First-principles data

[r2SCAN] AgReO4 [I41/a]: unit-cell volume = 333.6 Å³, number of atoms in the cell = 24, volume per atom = 13.90 Å³
[vdW-DF-cx] YAlO3 [I4/mcm]: unit cell volume (20 atoms) = 202.8 Å³
[PBEsol] GaInPSb [P222_1]: unit cell volume (8 atoms) = 214.6 Å³
[PBEsol] InY2N3 [P-3m1]: cell volume V = 82.09 Å³, number of formula units Z = 1
[r2SCAN] InZn2SiAs4 [I-42m]: cell volume = 371.2 Å³, number of formula units Z = 2
[r2SCAN] Bi2AuAg2Cs3 [C2/m]: volume of the unit cell = 621.0 Å³, number of atoms in the cell = 16
[r2SCAN+D3(BJ)] Cd2CaBa7 [P1]: volume of the unit cell = 498.7 Å³, number of atoms in the cell = 10, volume per atom = 49.87 Å³
[HISS] Sn7C [Amm2]: unit cell volume = 466.4 Å³, number of formula units Z = 2